First-principles data

Sr2Rh2As2N [C2/m] by r2SCAN meta-GGA → energy above the ground-state hull 81 meV per atom, cohesive energy per atom 4.38 eV/atom, density of states at the Fermi level 0.71 per eV per atom, γ_bare 11.62 mJ/(mol K²), calculated density 6.49 g/cm3
AuSn4 (Sn → Pb substitution at 6 of 16 Sn sites) by r2SCAN meta-GGA → ΔV/V on formation from the elements 1.44 %, enthalpy of formation from the elements -0.0635 eV/atom, energy with respect to the most stable combination of other phases 0.039 eV/atom
TiMnIr [Imma] by PBEsol+DMFT → electronic specific-heat coefficient γ 17.724 mJ/(mol K²)
CaCoAuSiGe [P-4m2], 4 + 4 superlattice by PBEsol+DMFT → electronic specific-heat coefficient γ 24.100 mJ/(mol K²)
rock-salt LaAs [Fm-3m] by PET-OMAD-S (machine-learned potential) → orientation-averaged linear thermal expansion coefficient αL(300 K) 12.28 10⁻⁶/K, average Grüneisen parameter at 300 K 1.974, isobaric heat capacity Cp at T = 300 K 49.90 J/(mol K), absolute entropy at 298.15 K 90.16 J/(mol K)
ZrIrPdSn [F-43m] by r2SCAN meta-GGA → energy above the ground-state hull 99 meV per atom, cohesive energy per atom 5.73 eV/atom, density of states at the Fermi level 0.63 per eV per atom, γ_bare 5.88 mJ/(mol K²), calculated density 11.97 g/cm3, spin-orbit-corrected formation energy per atom -0.675 eV/atom
ZrSnO4 [P2/c] by r2SCAN, harmonic → upper edge divided by lower edge of the lowest-frequency gap in the r2SCAN phonon spectrum (set to 1 without a gap) 1, vibrational zero-point energy at the r²SCAN level 68.8 meV per atom, phonon entropy at 298 K calculated with r2SCAN 108.0 J/(mol K), volumetric heat capacity at 298 K in the harmonic approximation (r2SCAN) 2.559 MJ/(m³·K)
CoRhAs2 [P21/m], (010) surface, 5.3 Å film by PBEsol+DMFT → electronic specific-heat coefficient γ 8.888 mJ/(mol K²)
NbCoSn [F-43m] by DFT (PBEsol) → lowest zone-centre optic mode frequency (negative when imaginary) 212.8 cm⁻¹, orientation-averaged linear thermal expansion coefficient αL(300 K) 6.925 10⁻⁶/K, average Grüneisen parameter at 300 K 1.605, isobaric heat capacity Cp at T = 300 K 69.75 J/(mol K), absolute entropy at 298.15 K 86.70 J/(mol K)
NiIn alloyed with Pd at 1 of 12 Ni positions and Pb at 1 of 12 In positions by r2SCAN meta-GGA → ΔV/V on formation from the elements -7.23 %, enthalpy of formation from the elements -0.225 eV/atom, energy with respect to the most stable combination of other phases 0.0098 eV/atom
NbS2 [P6_3mc] by PBEsol+DMFT → electronic specific-heat coefficient γ 5.346 mJ/(mol K²); vs expt.: NbS2 (2H, P63/mmc): Sommerfeld coefficient 18 mJ/(mol K²) (approximate value)
LiErS2 [R-3m] by r2SCAN meta-GGA → vibrational contribution to the entropy at 50 K 10.8 J/(mol K), vibrational contribution to the entropy at 100 K 36.8 J/(mol K), vibrational contribution to the entropy at 200 K 86.0 J/(mol K), vibrational contribution to the entropy at 298 K 121.2 J/(mol K), vibrational contribution to the entropy at 600 K 188.0 J/(mol K), vibrational contribution to the entropy at 1000 K 238.4 J/(mol K)
Pd4AuB [C2/m] by r2SCAN, harmonic → upper edge divided by lower edge of the lowest-frequency gap in the r2SCAN phonon spectrum (set to 1 without a gap) 1.13, vibrational zero-point energy at the r²SCAN level 35.8 meV per atom, phonon entropy at 298 K calculated with r2SCAN 207.6 J/(mol K)
FeBrCl5 [C2] by r2SCAN+U+rVV10 → energy above the ground-state hull 148 meV per atom, density of states at the Fermi level 0.17 per eV per atom, γ_bare 2.80 mJ/(mol K²), calculated density 2.77 g/cm3
V3AuN [P4/mmm], on the lattice of Mn3AuN by PBEsol+DMFT → electronic specific-heat coefficient γ 20.720 mJ/(mol K²)
VW3Se8 [P-6m2] by r2SCAN+rVV10 → constant-volume heat capacity (Cv, 50 K) 66 J/(mol K), constant-volume heat capacity (Cv, 100 K) 168 J/(mol K), constant-volume heat capacity (Cv, 200 K) 253 J/(mol K), constant-volume heat capacity (Cv, 298 K) 277 J/(mol K), constant-volume heat capacity (Cv, 600 K) 294 J/(mol K), constant-volume heat capacity (Cv, 1000 K) 298 J/(mol K)